First-principles data

Q: What does DFT (r2SCAN) give for ZnTa4S8 (P63/mmc)?
A: The total magnetic moment per formula unit is 0.00 μB.

Q: What does r²SCAN+rVV10 give for HBO2 (Cc)?
A: The net magnetic moment is 0.00 μB/formula unit.

Task: estimate the r²SCAN+U result for Cs2CrCl6 (Fm-3m) (remark: the magnetic order is undecided).
Answer: total magnetic moment 2.00 μB per formula unit

Task: estimate the DFT (r2SCAN) result for AcNi2Sn2 (C2/m).
Answer: total magnetic moment 0.00 μB per formula unit

Task: estimate the r²SCAN+rVV10 result for Pb4AsSe3 (Pm-3m).
Answer: magnetic moment 0.47 μB/formula unit

Task: estimate the DFT (r2SCAN) result for half-Heusler LiCdSb.
Answer: magnetic moment 0.00 μB per formula unit

Task: estimate the DFT (r2SCAN) result for CaSc2Cu4Si4 (Immm).
Answer: magnetic moment per formula unit 0.00 μB

Q: What does DFT (r2SCAN) give for VCr2Pd8 (C2/m)?
A: The magnetic moment is 0.00 μB per formula unit.

Task: estimate the DFT (r2SCAN) result for Fe5Ni3 (P4/mmm).
Answer: total magnetic moment 16.1 μB per formula unit

Q: What does DFT (PBEsol) give for Ti3InO (Pm-3m)?
A: The total magnetic moment is 1.31 μB per formula unit.

Task: estimate the DFT (r2SCAN) result for InAlTe3 (Cm).
Answer: total magnetic moment 0.00 μB/formula unit

Q: What does DFT (r2SCAN) give for ScMo2N3 (C2/c)?
A: The total magnetic moment per formula unit is 0.00 μB.